| formula | symmetry | theory | electronic part of the thermal expansion [ppm/K] | Grüneisen parameter γ at room temperature | isochoric temperature derivative of pressure at room temperature [MPa/K] | zero-point lattice expansion ΔV/V [% of volume] |
|---|---|---|---|---|---|---|
| CuInY | P-62m | r²SCAN | 0.3 | 1.76 | 3.4 | 0.41 |